First-principles data

| Formula | Symmetry | Method | Result |
|---|---|---|---|
| NaCl-type HgS | - | HSE12s | unit cell volume 166.9 Å³; number of formula units Z 4 |
| rhombohedral lithium calcium silver arsenide (Li2CaAg2As2) | R-3m | mBEEF | unit cell volume (hexagonal axes, 21 atoms) 393.9 Å³ |